We ran DFT-r2SCAN on Sr4RhTaO8 (#65) and found that its elastic constant (C44) is 58.9 GPa, its elastic constant (C55) is 122 GPa and its elastic constant (C66) is 63.6 GPa.
We ran DFT-r2SCAN on La3RuIn (#194) and found that its width of hyperbolic range is 0.00 eV and its mean interband ε2 from 800 to 2500 nm is 46.
We ran DFT-r2SCAN on Rb3AuPb4 (Pmmn) and found that its mean Bader basin volume (Rb) is 33.8 Å³, its mean Bader basin volume (Au) is 35.0 Å³ and its mean Bader basin volume (Pb) is 48.6 Å³.
When K3SbTe3 (#198) is calculated with r²SCAN+rVV10, the bulk modulus is 13 GPa.
When VAs (#109) is calculated with DFT-r2SCAN, the reflectance (450 nm) is 43 %, the reflectance (550 nm) is 47 %, the reflectance (633 nm) is 50 % and the reflectance (650 nm) is 50 %.
We ran r²SCAN+rVV10 with HSE06 band edges on the Al_{Te} defect in BaAl2Te4 (#125) (in the growth that favours it most) (remark: further charges may be stable) and found that its formation energy with Fermi level at valence band top (charge +1) is 1.75 eV, its formation energy with Fermi level at valence band top (charge 0) is 3.07 eV, its formation energy with Fermi level at valence band top (charge -1) is 5.01 eV and its formation energy with Fermi level at valence band top (charge -2) is 7.28 eV.
When conduction electrons in BaLaCuSeS2 (#63) is calculated with r²SCAN + spin-orbit coupling, the highest power factor over relaxation time (300 K) is 4.1 ×10¹⁰ W/(m K² s), the highest power factor over relaxation time (600 K) is 11 ×10¹⁰ W/(m K² s) and the highest power factor over relaxation time (900 K) is 19 ×10¹⁰ W/(m K² s).
When Au5ZnIn (#63) is calculated with DFT-r2SCAN, the plasma frequency is 6.86 eV, the rms Fermi velocity is 11.6 ×10⁵ m/s, the resistivity times mean free path is 12.5 ×10⁻¹⁶ Ω m², the lowest plasma frequency is 6.60 eV, the highest plasma frequency is 7.30 eV and the resistivity times mean free path along best axis is 11.4 ×10⁻¹⁶ Ω m².
When the neutral V_{Ti} defect (site 2 of 2) in Ti3PtSe6 (#148) (30-atom cell, from the pure elements) is calculated with DFT-HSE06 (remark: doubtful: it includes the strain energy of another functional's geometry), the formation energy is 3.96 eV.
We ran DFT-r2SCAN on D023 Cu3Zn (#139) and found that its field gradient Vzz (Zn) is 0.01 ×10²¹ V/m².
We ran DFT-r2SCAN on the (100) facet of Ta3Ga2 (#127) (a half layer of Ta termination above Ga) and found that its work function is 4.06 eV.
We ran DFT-r2SCAN on Cs2TiH4F10 (#14) and found that its calculated band gap is 5.46 eV.